Calculated properties

At the vdW-DF3-opt2 level, rock-salt titanium mononitride (Fm-3m, cubic) (remark: the same as its TO mode, since it is a metal in this method) shows a wavenumber of the LO mode at the zone centre of 530 cm⁻¹.
At the r2SCAN level, chalcopyrite CuInS2 (I-42d) (remark: the highest of several in any direction) shows a wavenumber of the LO mode at the zone centre of 339 cm⁻¹.